DFT results

Compound, Symmetry, Method, Remark, Result
monoclinic PaSeCl2, "P2_1/m, #11", r2SCAN+rVV10, -, electron density of states mass 13 m_e; effective density of conduction states at 300 K 1.2e+21 per cm³; distance to the next conduction band of its spin 0.02 eV; hole density of states mass 29 m_e; effective density of valence states at 300 K 3.9e+21 per cm³; distance to the next valence band of its spin 0.03 eV
"NiSi contact on Si(001), with Al segregated at the interface", -, r2SCAN with HSE06 band edges, this method failed its lab check, electron barrier 0.56 eV; hole barrier 0.56 eV